L12 Au₃Pt (Pm3̄m) by DFT (PBEsol) -> average linear CTE at 300 K 12.06 10⁻⁶/K, Grüneisen coefficient at a temperature of 300 K 2.904, C_P(T = 300 K) 102.00 J/(mol K), S(298.15 K) 181.00 J/(mol K)
Bi₃Sr₄ (I4̄3d) by PBEsol, quasi-harmonic to first order, at constant pressure, with the electrons' part, if any -> constant-pressure heat capacity at 300 K calculated with PBEsol 179.9 J/(mol K)